Simulation summary

TmAu₃ [#139] by PBE → cell volume V 157.8 Å³, number of atoms in the cell 8